Calculated properties

Crystal & Space group & Theory & ΔE_RPA = E(FM) − E(lowest antiparallel order) [meV per magnetic atom] \\
\hline
ZnCrO(AsO4) & C2/c & derived from the RPA on the spins' coupling (on r²SCAN+U's orbitals) & 17 \\